Computed values

Crystal, Symmetry, Functional, Result
Mg2Zn3Ga, Cm, r2SCAN, interband ε2 at 0.5 eV 31; interband ε2 at 0.75 eV 31; interband ε2 at 1 eV 42; interband ε2 at 1.25 eV 46; interband ε2 at 1.5 eV 34; interband ε2 at 2 eV 35
Zr3Ti3Ge2Si, P-62m, r2SCAN, interband ε2 at 3 eV 17; interband ε2 at 5 eV 8.9
PtPd3Mg2, No. 65, r2SCAN, interband ε2 at 3 eV 10; interband ε2 at 5 eV 5.4
Zn4Ni4Y3, No. 71, r2SCAN, interband ε2 at 0.5 eV 104; interband ε2 at 0.75 eV 70; interband ε2 at 1 eV 46; interband ε2 at 1.25 eV 35; interband ε2 at 1.5 eV 29; interband ε2 at 2 eV 21
Ru2MoV8, No. 12, r2SCAN, interband ε2 at 3 eV 28; interband ε2 at 5 eV 11
AlSc3N, No. 65, r2SCAN, interband ε2 at 3 eV 14; interband ε2 at 5 eV 8.5
La3Mg3PdAu2, P-62m, r2SCAN, interband ε2 at 3 eV 6.6; interband ε2 at 5 eV 6.5
RuPd2Se2, No. 72, r2SCAN, interband ε2 at 0.5 eV 57; interband ε2 at 0.75 eV 38; interband ε2 at 1 eV 30; interband ε2 at 1.25 eV 25; interband ε2 at 1.5 eV 23; interband ε2 at 2 eV 22
SnGaY, No. 109, r2SCAN, interband ε2 at 0.5 eV 65; interband ε2 at 0.75 eV 49; interband ε2 at 1 eV 31; interband ε2 at 1.25 eV 27; interband ε2 at 1.5 eV 26; interband ε2 at 2 eV 17
SnNiCoHf, No. 216, r2SCAN, interband ε2 at 0.5 eV 42; interband ε2 at 0.75 eV 35; interband ε2 at 1 eV 62; interband ε2 at 1.25 eV 26; interband ε2 at 1.5 eV 18; interband ε2 at 2 eV 12
CeLiGe2, No. 62, r2SCAN, interband ε2 at 0.5 eV 29; interband ε2 at 0.75 eV 21; interband ε2 at 1 eV 17; interband ε2 at 1.25 eV 17; interband ε2 at 1.5 eV 16; interband ε2 at 2 eV 16
Sr3Ag4Zn4, Immm, r2SCAN, interband ε2 at 3 eV 3.4; interband ε2 at 5 eV 2.8